[r2SCAN+SOC] Tl2CdSnTe4 [I-42m], electrons (remark: The undoped crystal's own electrons and holes change the coefficient by 10 μV/K or more up to 10¹⁸ per cm³ at 600 K and up to 10¹⁹ at 900 K, and the second set's often at heavier doping and lower temperature too. Those values hang on the gap, and on giving electrons and holes the same relaxation time. r2SCAN usually makes a gap too narrow. HSE06 gives these bands a gap of 0.68 eV): Seebeck coefficient at 900 K (doping 1e+18 per cm³) = -187 μV/K, Seebeck coefficient at 900 K (doping 1e+19 per cm³) = -358 μV/K, Seebeck coefficient at 900 K (doping 1e+20 per cm³) = -239 μV/K, Seebeck coefficient at 900 K (doping 1e+21 per cm³) = -89 μV/K
[r2SCAN meta-GGA] hexagonal Ti₅ZnGa₃ [P6₃/mcm, hexagonal]: plasma frequency = 1.98 eV, rms Fermi velocity = 1.91 ×10⁵ m/s, resistivity times mean free path = 26.7 ×10⁻¹⁶ Ω m², lowest plasma frequency = 1.35 eV, highest plasma frequency = 2.84 eV, resistivity times mean free path along best axis = 14.2 ×10⁻¹⁶ Ω m²